{"compound": "Sr7CrTa4V4O24", "space_group": "Cmm2", "method": "r2SCAN+U", "magnetic moment per formula unit [μB]": 0.00}
{"compound": "CaLaAgSe3", "space_group": "Pnma", "method": "r2SCAN", "magnetic moment per formula unit [μB]": 0.00}
{"compound": "Na2BeB2O5", "space_group": "C2/c", "method": "r2SCAN", "magnetic moment per formula unit [μB]": 0.00}
{"compound": "C14H20MnN2O10", "space_group": "P-1", "method": "r2SCAN", "magnetic moment per formula unit [μB]": 5.00}
{"compound": "GdFe4Al8", "space_group": "I4/mmm", "method": "r2SCAN", "magnetic moment per formula unit [μB]": 0.02}
{"compound": "Sr(N3)2", "space_group": "R-3m", "method": "r2SCAN", "magnetic moment per formula unit [μB]": 0.00}
{"compound": "Cs2Fe5O9", "space_group": "P-3m1", "method": "r2SCAN+rVV10", "magnetic moment per formula unit [μB]": 0.00}
{"compound": "Zr7Zn2Te2", "space_group": "C2/m", "method": "r2SCAN", "magnetic moment per formula unit [μB]": 0.00}